Formula & Space group & Method & Result \\
\hline
CuAg$_{4}$S$_{2}$ & R$\bar{3}$m & r2SCAN & average QTAIM atomic volume of Cu 11.4 Å³; average QTAIM atomic volume of Ag 18.0 Å³; average QTAIM atomic volume of S 22.2 Å³ \\
BaNb10SiO19 & P63 & r2SCAN & average QTAIM atomic volume of Ba 22.1 Å³; average QTAIM atomic volume of Nb 11.2 Å³; average QTAIM atomic volume of Si 2.8 Å³; average QTAIM atomic volume of O 12.8 Å³ \\